At the r2SCAN level, Cs4K2(O2)3 [#71] shows a unit-cell volume of 583.4 Å³, a number of atoms in the cell of 24 and a volume per atom of 24.31 Å³. At the PBE level, AlBNP [#156] shows a unit-cell volume of 46.54 Å³ and a number of formula units Z of 1. According to PBEsol, B3Al5N8 [#8] has a unit cell volume of 277.3 Å³ and a number of atoms in the cell of 32. According to r2SCAN, L12 ZrRh3 has a unit cell volume of 60.72 Å³ and a number of formula units Z of 1. At the PBE level, AlB2-type ScB2 [P6/mmm] shows a cell volume V (Z = 1) of 30.16 Å³. At the PBEsol level, ScPd2Al3 [#191] shows a volume of the unit cell of 98.36 Å³ and a number of formula units Z of 1. At the PBE level, LaPtGe [#109] shows a unit-cell volume of 280.0 Å³ and a number of formula units Z of 4. According to PBE+D3(BJ), Mo2ReS6 [#8] has a unit-cell volume of 305.8 Å³, a number of atoms in the cell of 18 and a volume per atom of 16.99 Å³. At the LDA level, VSiP [#129] shows a cell volume V (6 atoms) of 76.63 Å³. According to r²SCAN+rVV10, RbClF [#139] has a volume of the conventional unit cell of 287.3 Å³ and a number of atoms in the cell of 12. According to PBEsol, ZnMgSe2 [Pmc21] has a unit cell volume of 194.2 Å³ and a number of formula units Z of 2. According to HSE06+D3(BJ), ZrTiV2S8 [C2/m] has a unit-cell volume of 437.3 Å³ and a number of atoms in the cell of 24. At the HSE06+D3 level, Rb3Mg2ZnAs3 [Pmmn] shows a cell volume V of 463.0 Å³ and a number of atoms in the cell of 18. According to HSE06, Cd2ZnF6 [P-3m1] has a volume of the conventional unit cell of 106.1 Å³, a number of formula units Z of 1 and a volume per atom of 11.79 Å³. According to optB86b-vdW, KMgAs [#129] has a cell volume of 158.8 Å³ and a number of formula units Z of 2. According to PBE, Eu3In2P4 [#58] has a unit cell volume (Z = 2) of 453.6 Å³ and a volume per atom of 25.20 Å³. According to PBEsol, Hf4C [#221] has a volume of the unit cell of 91.69 Å³, a number of formula units Z of 1 and a volume per atom of 18.34 Å³. According to r²SCAN+rVV10, YGaI [#164] has a cell volume V (Z = 2) of 171.6 Å³. According to MACE-MPA-0+D3(BJ) (machine-learned potential), Sr2ZrPbO6 [Pmna] has a conventional cell volume of 291.5 Å³ and a number of atoms in the cell of 20. According to r²SCAN+rVV10, CsAgP2 [#12] has a unit-cell volume (8 atoms) of 225.2 Å³. According to optB88-vdW, β-brass (CuZn) has a cell volume V (2 atoms) of 25.58 Å³. According to LDA, Pb2TeS [P4/mmm] has a volume of the conventional unit cell (4 atoms) of 113.9 Å³. At the r2SCAN level, Pt2Cu3Ag3 [#69] shows a unit cell volume of 467.8 Å³ and a number of formula units Z of 4. According to HISS, YTaGa [#129] has a conventional cell volume (Z = 2) of 130.6 Å³. At the r2SCAN level, Al2ZrO5 [#63] shows a cell volume (Z = 4) of 356.7 Å³ and a volume per atom of 11.15 Å³. According to PBEsol, Ba2NiPdO6 [P3m1] has a conventional cell volume (Z = 1) of 138.3 Å³. At the PBE level, CaGaGeH [P3m1] shows a volume of the unit cell of 72.34 Å³ and a number of formula units Z of 1. According to r²SCAN+SOC, TaW2MoAs4 [#38] has a unit cell volume (Z = 2) of 263.2 Å³. According to r2SCAN, NbTa4Mo [#156] has a unit-cell volume of 105.4 Å³ and a number of formula units Z of 1. According to HSE06+D3(BJ), ZnTe [C2/m] has a unit cell volume of 210.7 Å³ and a number of atoms in the cell of 8. At the r²SCAN+rVV10 level, C11H10Cl2N2 [#9] shows a unit cell volume of 1035 Å³ and a number of atoms in the cell of 100. At the LDA level, CdMg5S6 [P3m1] shows a volume of the conventional unit cell (Z = 1) of 265.9 Å³ and a volume per atom of 22.16 Å³.